Within r2SCAN+rVV10, half-Heusler ZrIrAs is found to have a total spin moment of 0.00 μB per formula unit.
K2CuTiO4 [P-4n2] was studied in r2SCAN+rVV10 (remark: the magnetic order is undecided), where its total spin moment equals 1.00 μB per formula unit.
Within LDA, BaSr2Fe2O6 [I4/mmm] (remark: not the ground state) is found to have a total spin moment of 8.45 μB per formula unit.
Within r²SCAN, TiMnFeSi [F-43m] is found to have a total spin moment of 1.0 μB per formula unit.
Zr2MoO6 [P-1] was studied in r2SCAN+U, where its total spin moment equals 2.00 μB per formula unit.
Within r²SCAN, Eu2YAgSe4 [Cmmm] (remark: the magnetic order is undecided) is found to have a total spin moment of 14.0 μB per formula unit.
Rb2LiAlF6 [R-3m] was studied in r2SCAN+rVV10, where its total spin moment equals 0.00 μB per formula unit.
Within PBEsol, Al3V3As8 [R3] (remark: another spin order may be lower) is found to have a total spin moment of 8.00 μB per formula unit.